- rhombohedral barium titanate in R3m, +3% biaxial strain in the (10-10) plane: mBEEF strain energy E_s 11.36 meV per atom, avg. in-plane stress (+ = tension) 3.742 GPa
- La2CuN3 in Immm, +2.4% biaxial strain in the (100) plane: MACE-MPA-0 (machine-learned potential) strain energy E_s 14.64 meV per atom, avg. in-plane stress (+ = tension) 6.273 GPa
- GaAlN2 in P-4m2, -0.8% biaxial strain in the (001) plane: r2SCAN strain energy E_s 1.227 meV per atom, avg. in-plane stress (+ = tension) -2.304 GPa
- Li14P2N6O3 in P-3, -1.2% biaxial strain in the (0001) plane: PBEsol strain energy E_s 1.930 meV per atom, avg. in-plane stress (+ = tension) -2.520 GPa
- TaZn7 in Fm-3m, +3% uniaxial strain along [111], other dimensions held: OFR2 (remark: doubtful) strain energy E_s 5.295 meV per atom
- hafnium trisulfide (HfS3) in P21/m, +3.6% shear strain between [100] and [010]: LDA strain energy E_s 2.781 meV per atom, shear stress 1.298 GPa
- Li2HPS4 in P1, -3% uniaxial strain along [100]: PET-MAD-S 1.6+D3(BJ) (machine-learned potential) strain energy E_s 1.132 meV per atom, uniaxial stress σ (positive in tension) -0.633 GPa
- CoNiAgCu in Pmm2, -0.5% uniaxial strain along [001]: MACE-MPA-0 (machine-learned potential) strain energy E_s 0.155 meV per atom, uniaxial stress σ (positive in tension) -0.768 GPa
- spinel magnesium orthogermanate, +2% biaxial strain in the (001) plane, other dimensions held: rigid-ion Morse (force field) strain energy E_s 9.249 meV per atom, avg. in-plane stress (+ = tension) 6.748 GPa
- CdSiP2 in I-42d, +1.5% uniaxial strain along [100]: r2SCAN strain energy E_s 1.237 meV per atom, uniaxial stress σ (positive in tension) 1.260 GPa
- Sb4S3 in R-3m, +1% biaxial strain in the (0001) plane: BEEF-vdW strain energy E_s 0.962 meV per atom, avg. in-plane stress (+ = tension) 0.566 GPa
- sodium lutetium sulfide (NaLuS2) in R-3m, +3% biaxial strain in the (0001) plane: OFR2 strain energy E_s 15.09 meV per atom, avg. in-plane stress (+ = tension) 3.657 GPa
- B4PAsSb2 in I-42m, -1.5% biaxial strain in the (001) plane: LDA strain energy E_s 6.019 meV per atom, avg. in-plane stress (+ = tension) -4.376 GPa
- V2Ru3Ir3 in R-3m, +1.8% shear strain between [0001] and [11-20]: HSE12s strain energy E_s 2.083 meV per atom, shear stress 2.928 GPa
- B2 NiAl in Pm-3m, +3% shear strain between [110] and [001]: CHGNet 0.3.0 (machine-learned potential) strain energy E_s 1.654 meV per atom, shear stress 1.626 GPa
- Al7P2As3Sb2 in R3m, -3% biaxial strain in the (10-10) plane: PBEsol strain energy E_s 18.73 meV per atom, avg. in-plane stress (+ = tension) -4.171 GPa
- Hf4SnS4Se6 in P3m1, +3% uniaxial strain along [1-100], other dimensions held: r2SCAN+rVV10 strain energy E_s 8.592 meV per atom, uniaxial stress σ (positive in tension) 3.790 GPa
- BeCd2Te3 in P3m1, +2.4% biaxial strain in the (0001) plane: r2SCAN strain energy E_s 8.059 meV per atom, avg. in-plane stress (+ = tension) 1.688 GPa
- chalcopyrite CuBSe2, +0.5% biaxial strain in the (001) plane: PBEsol strain energy E_s 0.367 meV per atom, avg. in-plane stress (+ = tension) 0.706 GPa
- TaNbRu2Cu4 in Pmm2, +2% uniaxial strain along [001], other dimensions held: PET-OMAD-S (machine-learned potential) strain energy E_s 4.241 meV per atom, uniaxial stress σ (positive in tension) 4.922 GPa
- Cu4SiGeTe6 in Cm, -0.8% biaxial strain in the (100) plane: MACE-MPA-0 (machine-learned potential) strain energy E_s 0.918 meV per atom, avg. in-plane stress (+ = tension) -0.682 GPa
- ScSbSe in P4/nmm, +4.5% uniaxial strain along [001]: PBEsol (remark: doubtful) strain energy E_s 14.44 meV per atom
- Cd3Zn2Se2Te3 in Imm2, -2% biaxial strain in the (010) plane: r2SCAN strain energy E_s 5.964 meV per atom, avg. in-plane stress (+ = tension) -1.605 GPa
- Mg3Hg2Se5 in I-4m2, +0.75% biaxial strain in the (001) plane: MACE-MPA-0 (machine-learned potential) strain energy E_s 0.394 meV per atom, avg. in-plane stress (+ = tension) 0.292 GPa
- In2Ga2BAs5 in I-4m2, +3% uniaxial strain along [110]: r2SCAN strain energy E_s 4.949 meV per atom, uniaxial stress σ (positive in tension) 2.359 GPa
- YFe2GeP in I4mm, +2.4% uniaxial strain along [110], other dimensions held: MACE-MPA-0 (machine-learned potential) strain energy E_s 5.505 meV per atom, uniaxial stress σ (positive in tension) 4.830 GPa
- Sr2Au2PAs in P-6m2, +2.4% uniaxial strain along [11-20]: WC strain energy E_s 5.130 meV per atom, uniaxial stress σ (positive in tension) 2.944 GPa
- InAlP2 in P-4m2, +3% biaxial strain in the (001) plane, other dimensions held: GFN1-xTB (tight binding) strain energy E_s 19.21 meV per atom, avg. in-plane stress (+ = tension) 4.034 GPa
- rock-salt magnesium selenide, +3.6% uniaxial strain along [001], other dimensions held: r2SCAN+D3(BJ) strain energy E_s 9.476 meV per atom, uniaxial stress σ (positive in tension) 3.916 GPa
- YWN3 in R3c, -2% uniaxial strain along [11-20]: PET-OMat-S+D3(BJ) (machine-learned potential) strain energy E_s 3.023 meV per atom, uniaxial stress σ (positive in tension) -4.199 GPa
- Cs3RbLi2P2 in Pm, +3% uniaxial strain along [100], other dimensions held: PBEsol strain energy E_s 2.020 meV per atom, uniaxial stress σ (positive in tension) 0.626 GPa
- Ga3AlBP5 in R3m, -0.75% uniaxial strain along [11-20]: PBEsol strain energy E_s 0.455 meV per atom, uniaxial stress σ (positive in tension) -1.057 GPa